Calculated properties

formula, space group, functional, optical absorption per unit volume of a small spherical particle in water between 400 and 700 nm [μm²/μm³], optical absorption per unit volume of a small spherical particle in water between 700 and 1350 nm [μm²/μm³]
cubic PdIrZrSc, #216, r²SCAN, 21, 5.8
orthorhombic Ga4AuRuY2, #38, r²SCAN, 14, 5.7